DFT results

D024 TiPt3, Sb incorporated on the Pt sublattice (Sb_Pt) (site 1 of 2), 1 out of 24 | PBEsol | energy of substitution 1.92 eV
orthorhombic BaPd3Ge (Imma, No. 74), As incorporated on the Ge sublattice (As_Ge), 1 out of 6 | rev-vdW-DF2 (remark: doubtful: it includes the strain energy of another functional's geometry) | energy of substitution -0.13 eV
triclinic Ba3Pt3Ga (P-1, No. 2), Sr incorporated on the Ba sublattice (Sr_Ba) (next to 2 Ga and 6 Pt), 1 out of 12 | BEEF-vdW (remark: doubtful: it includes the strain energy of another functional's geometry) | energy of substitution -0.02 eV
ScNiCu (I4mm), Mn substituting for Cu, 1 in 9 | HSE06 (remark: doubtful: the cells may be in different spin or electronic states, so their differences needn't come from the stated change) | energy of substitution -1.67 eV
lithium niobite (LiNbO2), vanadium incorporated on the Nb sublattice, 1 out of 8 | r2SCAN | energy of substitution 0.32 eV
orthorhombic SrAg2SiTe4 (I222, No. 23), Ga incorporated on the Si sublattice (Ga_Si), 1 out of 4 | HSE06 (remark: doubtful: it includes the strain energy of another functional's geometry) | energy of substitution -0.57 eV
D022 NbAl3 (I4/mmm, No. 139), Mg incorporated on the Nb sublattice (Mg_Nb), 1 out of 9 | HSE06 | energy of substitution 3.06 eV
wurtzite-stannite MgCu2SiSe4, Be incorporated on the Cu sublattice (Be_Cu), 1 out of 8 | HSE06 (remark: doubtful: the cell isn't fully relaxed) | energy of substitution 1.26 eV
InAl2P2Sb (Cm), Se substituting for P (next to 3 Al and 1 In), 1 in 12 | PBEsol (remark: doubtful) | energy of substitution 0.39 eV
tetragonal Ti3MoGa2 (P4/mmm, No. 123), In incorporated on the Ga sublattice (In_Ga), 1 out of 8 | PBEsol | energy of substitution 0.76 eV
rhombohedral Mo3Co3Al2 (R32, No. 155), Cu incorporated on the Al sublattice (Cu_Al), 1 out of 8 | N12 (remark: doubtful: it includes the strain energy of another functional's geometry) | energy of substitution 1.11 eV
ordered RbCl₀.₇₅Br₀.₂₅ (I4/mmm), K incorporated on the Rb sublattice (next to 2 Br and 4 Cl), 1-in-16 replacement | WC | energy of substitution 0.06 eV